Simulation summary

Calculations on SnAg$_2$Ca$_3$ (Cmcm, no. 63) with r2SCAN yield a formation energy of -0.44 eV/atom. With r2SCAN, we obtain for Mo2Ru5SiB2 (P4/mbm) a resistivity–mean free path product along the worst axis of 27.2 ×10⁻¹⁶ Ω m². With r2SCAN, we obtain for Fe$_5$NbTi$_4$ (P4/mmm, no. 123) (remark: metallic, and in good metals electrons carry most of the heat) a Pugh ratio (K/G) of 2.00, a longitudinal wave velocity of 6.59 km s⁻¹, a transverse sound velocity of 3.61 km s⁻¹, a mean sound velocity v$_m$ of 4.02 km s⁻¹, a Θ$_D$ of 508 K and a minimal lattice thermal conductivity (k$_{min}$) of 1.4 W m⁻¹ K⁻¹. Calculations on ZnSc$_4$C$_2$Sb (P-6m2, no. 187) with r2SCAN yield a barycentre of the filled part of the Sb 5s band referenced to the Fermi energy of -9.72 eV, a number of 5p electrons per antimony atom in filled states of 3.6 and a barycentre of the filled part of the Sb 5p band referenced to the Fermi energy of -3.24 eV. Calculations on SnNi$_5$ (C2/m, no. 12) (antiferromagnetic order between adjacent (010) planes) with PBEsol yield a magnetization M of 0.00 Bohr magnetons per atom. Calculations on Na6MnCl8 (Fm-3m) with r2SCAN+U yield a magnetization M of 0.00 Bohr magnetons per atom. Calculations on AlGaS$_3$ (P2$_1$/m, no. 11) with r2SCAN + spin-orbit coupling yield a SOC-induced valence-band spin splitting of 0.00 meV, a coefficient α of the SOC-induced valence-band spin splitting of 0.00 eV Å, a conduction-band spin splitting of 0.00 meV and a conduction-band spin-splitting constant α of 0.00 eV Å. With r2SCAN+rVV10, we obtain for ordered Ta$_{0.25}$Nb$_{0.75}$Te$_2$ (P-6m2, no. 187) an orbital-resolved DOS at E$_F$ for Ta 5d (eV⁻¹ per Ta atom) of 0.97, an orbital-resolved DOS at E$_F$ for Nb 4d (eV⁻¹ per Nb atom) of 0.84, an orbital-resolved DOS at E$_F$ for Te 5s (eV⁻¹ per Te atom) of 0.010 and an orbital-resolved DOS at E$_F$ for Te 5p (eV⁻¹ per Te atom) of 0.19.